formula	symmetry	case	theory	remark	substitution energy [eV]
Sc7Te	Cmcm	P_Te, 1 out of 4	r2SCAN	-	-0.52
Ba2Mg4Sn3Ge	C222	Au substituting for Mg (site 3 of 3), 1 in 12	HSE06	-	-0.08
ordered Cs0.5Na0.5MgSb	P4mm	Bi_Sb (site 2 of 2), 1 out of 8	PBEsol	-	0.31
CaO4Y2	Cmcm	Sr_Y, 1 out of 8	MACE-MPA-0+D3(BJ) (machine-learned potential)	-	3.09
stannite-type Cu2Se4SnZn	-	Ca_Sn, 1 out of 4	r2SCAN+D3(BJ)-ATM	-	-1.77
ordered inverse spinel Mg2O4Ti	-	As_Mg (6-fold site), 1 out of 8	r2SCAN	-	6.54
AlO4V	F-43m	Ge_Al, 1 out of 8	vdW-DF	doubtful: it includes the strain energy of another functional's geometry	6.17
B2Rh5Sc2V	P4/mbm	Mo_V, 1 out of 4	HSE06	doubtful	1.82